First-principles data

formula  space group  functional  result
In₃AlGa₂Zn₃O₁₂  Cm  DFT (PBE)  unit cell volume (Z = 2) 503.5 Å³; volume per atom 11.99 Å³
CaLu₂ZrN₄  Fmm2  DFT (r2SCAN)  unit cell volume 425.9 Å³; number of formula units Z 4
C₁₁H₉F₃N₄O₇S  P1̄  r²SCAN+rVV10  unit cell volume (Z = 2) 716.1 Å³
chalcopyrite copper gallium telluride  -  SCAN  volume of the unit cell 430.7 Å³; number of atoms in the cell 16
Sr₂Rh₄Sb₃As  P4̄m2  DFT (r2SCAN)  unit cell volume (10 atoms) 213.9 Å³; volume per atom 21.39 Å³
Ba₂ZrSnO₆  Fm3̄m  rSCAN  unit cell volume (Z = 4) 577.3 Å³
tantalum  Im3̄m  AM05  volume of the conventional unit cell 35.17 Å³; number of atoms in the cell 2
MnBeZn₂O₄  I4̄2m  PBE0  unit cell volume 170.5 Å³; number of atoms in the cell 16
W₂SSe₃  P6̄m2  rev-vdW-DF2  unit-cell volume 242.1 Å³; number of formula units Z 2
Zr₃Rh₂NiGa₃  P6̄2m  PET-OMat-S (machine-learned potential)  conventional cell volume 150.9 Å³; number of atoms in the cell 9; volume per atom 16.76 Å³
sudburyite (palladium antimonide)  P6₃/mmc  r²SCAN+rVV10  volume of the conventional unit cell (Z = 2) 81.40 Å³; volume per atom 20.35 Å³
Ba₃Sn₂  P4₃2₁2  PET-OMAD-S (machine-learned potential)  conventional cell volume 763.8 Å³; number of formula units Z 4; volume per atom 38.19 Å³